Computed values

Within r²SCAN, a (10-10) slab of Ga$_2$Se$_3$ (gallium selenide) in #167 is found to have a surface formation energy of 0.09 J m-2.
Within r2SCAN+SOC, a (11-20) slab of NaLiZnTe$_2$ (sodium lithium zinc telluride) in #156 (thickness t = 11.0 Å) (remark: doubtful: it includes the strain energy of another functional's geometry) is found to have a surface formation energy of 0.29 J m-2.
Within r²SCAN, a half-Heusler CaLiP(211) slab is found to have a surface formation energy of 0.88 J m-2.
Within r²SCAN, a (001) slab of Hf$_4$CoP (hafnium cobalt phosphide) in #124 (outermost layer half a plane of CoP, subsurface 4 Hf) is found to have a surface formation energy of 2.00 J m-2.
The (001) surface of Sr4Nb3O10 in P21/c was studied in r2SCAN+rVV10, where its surface formation energy equals 0.94 J m-2.
Within r²SCAN, a (411) slab of Zr$_4$Co$_4$Si$_7$ (zirconium cobalt silicide) in #139 (NSP calculation) is found to have a surface formation energy of 2.34 J m-2.
A (001) slab of Hg$_7$In$_{32}$CrSe$_{24}$ (mercury indium chromium selenide) in #1 was studied in r2SCAN+rVV10, where its surface formation energy equals 0.41 J m-2.
A (11-4) slab of Sc-Mg-In compound Sc$_3$MgIn$_2$ in #12 (outermost layer Sc$_3$MgIn$_2$, subsurface Sc$_3$MgIn$_2$) was studied in r²SCAN, where its surface formation energy equals 1.13 J m-2.